r2SCAN+rVV10 run on NaCl-type InTe (111)/cubic LaNi2 (111) junction finished: W_sep = 2.38 J/m2, minimum atom–atom distance between film and substrate = 2.52 Å, contact potential difference = 1.44 eV
r²SCAN run on Y2ScSbO7 in Imma, at 300 K finished: size of cubic forces relative to harmonic forces in per cent for classical thermal motion = 14, 100 × τ_4ph⁻¹/τ_total⁻¹ for heat-carrying modes = 17, percentage of lattice thermal conductivity from wave-like tunnelling = 26
r²SCAN run on Y3Mg3CuAgAl in P-6 finished: imaginary dielectric function ε_2 (interband only) at 0.5 eV = 61, imaginary dielectric function ε_2 (interband only) at 0.75 eV = 52, imaginary dielectric function ε_2 (interband only) at 1 eV = 32, imaginary dielectric function ε_2 (interband only) at 1.25 eV = 23, imaginary dielectric function ε_2 (interband only) at 1.5 eV = 26, imaginary dielectric function ε_2 (interband only) at 2 eV = 18
HSE run on orthorhombic SiSe2 in Ibam, No. 72, Cr substitutional on Si finished: zero-phonon line for electron capture in charge state 0 = 1.82 eV, average phonon energy for electron capture in charge state 0 = 28 meV
r2SCAN shifted to the HSE06 gap run on Ba2CaPbF8 in I4/mmm finished: photon energy at which the direct absorption coefficient reaches 1 μm⁻¹ = 6.85 eV, theoretical E_onset − E_g = 0.69 eV, photon energy at which the direct absorption coefficient reaches 10 μm⁻¹ = 6.85 eV, direct absorption coefficient at 589 nm = 0.00 per μm, photovoltaic efficiency limit of a 0.5 μm film from direct optical transitions = 0.0 %
HSE run on Ag2NaAsS4 in I-42m, No. 121 finished: theoretical smallest direct gap = 2.25 eV, theoretical E_gap with SO coupling = 2.08 eV
r2SCAN + SOC run on IrSe2 in Pnma, No. 62 (remark: The undoped crystal's own electrons and holes change the coefficient by 10 μV/K or more up to 10²¹ per cm³ at 300 K, up to 10²¹ at 600 K and up to 10²¹ at 900 K, and the second set's often at heavier doping and lower temperature too. Those values hang on the overlap, and on giving electrons and holes the same relaxation time. r2SCAN can close a real gap. HSE06 gives these bands no gap) finished: Seebeck coefficient α at 300 K without doping = 18 uV/K, Seebeck coefficient α at 600 K without doping = 18 uV/K, Seebeck coefficient α at 900 K without doping = 16 uV/K
r²SCAN run on Nb5Ir4Zn in P4/mmm finished: L* = 80, colour parameter a* = -2, CIE b* = -2, C* value in CIELAB color space = 3